First-principles data

Y3MoO6 [R-3, #148] | r2SCAN+U | conventional cell volume (hexagonal axes): 853.2 Å³ | number of atoms in the cell: 60
LaCoNiAs2 [P4/nmm, #129] | r²SCAN | conventional cell volume: 169.5 Å³ | number of atoms in the cell: 10
Cd2LuPt [Cmcm, #63] | r2SCAN+SOC | conventional cell volume (16 atoms): 337.1 Å³ | volume per atom: 21.07 Å³
SrAg2Si2 [I4/mmm, #139] | GGA-PBEsol | conventional cell volume (10 atoms): 195.3 Å³ | volume per atom: 19.53 Å³